First-principles data

r²SCAN gives TiVCrMn (P4mm) an elastic constant (C11) of 197 GPa, an elastic constant (C12) of 8.0 GPa, an elastic constant (C13) of 40.8 GPa, an elastic constant (C33) of 172 GPa, an elastic constant (C44) of 58.0 GPa and an elastic constant (C66) of 43.2 GPa. r²SCAN predicts that Rb2HgB9Se9 (P-1) has an elastic constant (C45) of -1.8 GPa, an elastic constant (C46) of -1.7 GPa and an elastic constant (C56) of 1.1 GPa. r2SCAN+U predicts that Sr$_2$LaFe$_3$O$_9$ (P-3m1) has an elastic constant (C11) of 311 GPa, an elastic constant (C12) of 107 GPa, an elastic constant (C13) of 99.2 GPa, an elastic constant (C33) of 316 GPa, an elastic constant (C44) of 91.0 GPa and an elastic constant (C14) of 8.8 GPa. r²SCAN gives CaMgRhIn3 (Pmma) an elastic constant (C44) of 49.1 GPa, an elastic constant (C55) of 34.7 GPa and an elastic constant (C66) of 55.3 GPa. r2SCAN+U predicts that BaCaFeF$_7$ (P2/c) has an elastic constant (C46) of 1.2 GPa. r²SCAN predicts that TaNb$_2$Mo (P4/mmm) has an elastic constant (C11) of 311 GPa, an elastic constant (C12) of 157 GPa, an elastic constant (C13) of 152 GPa, an elastic constant (C33) of 296 GPa, an elastic constant (C44) of 32.1 GPa and an elastic constant (C66) of 33.9 GPa. r2SCAN+rVV10 predicts that La6Co2N (C2/m) has an elastic constant (C46) of 6.3 GPa. r²SCAN gives ScAu$_4$In (C2/m) an elastic constant (C11) of 214 GPa, an elastic constant (C12) of 103 GPa, an elastic constant (C13) of 93.5 GPa, an elastic constant (C22) of 137 GPa, an elastic constant (C23) of 101 GPa and an elastic constant (C33) of 132 GPa. r²SCAN predicts that Pb$_2$Cd$_3$(SeO$_3$)$_4$I$_2$ (P2/c) has an elastic constant (C46) of -2.3 GPa. r²SCAN gives CaZn10In (Pmmm) an elastic constant (C44) of 11.5 GPa, an elastic constant (C55) of 27.6 GPa and an elastic constant (C66) of 22.7 GPa. r²SCAN predicts that ZnIn$_2$SnO$_6$ (R3) has an elastic constant (C15) of -6.9 GPa. r²SCAN predicts that K$_2$PdS$_8$O$_{26}$ (P-1) has an elastic constant (C45) of -0.5 GPa, an elastic constant (C46) of 1.0 GPa and an elastic constant (C56) of 0.6 GPa. r²SCAN gives Ca$_2$Pd$_3$Si$_5$ (Ibam) an elastic constant (C44) of 72.3 GPa, an elastic constant (C55) of 37.1 GPa and an elastic constant (C66) of 52.2 GPa. r²SCAN gives Sr2Pd3AgAl4 (P-4m2) an elastic constant (C11) of 117 GPa, an elastic constant (C12) of 49.6 GPa, an elastic constant (C13) of 75.3 GPa, an elastic constant (C33) of 95.5 GPa, an elastic constant (C44) of 29.3 GPa and an elastic constant (C66) of 14.3 GPa. r2SCAN+U gives YMnF$_7$ (P2$_1$/c) an elastic constant (C44) of 60.3 GPa, an elastic constant (C55) of 51.4 GPa, an elastic constant (C66) of 45.8 GPa, an elastic constant (C15) of 19.7 GPa, an elastic constant (C25) of -18.2 GPa and an elastic constant (C35) of 1.6 GPa. r²SCAN gives LaMoBO6 (P21/c) an elastic constant (C11) of 170 GPa, an elastic constant (C12) of 53.4 GPa, an elastic constant (C13) of 78.9 GPa, an elastic constant (C22) of 157 GPa, an elastic constant (C23) of 85.0 GPa and an elastic constant (C33) of 168 GPa.